## Mn2FePtNi2 (space group P4mm)
MACE-MPA-0 (machine-learned potential) results
cell volume V: 78.50 Å³
number of formula units Z: 1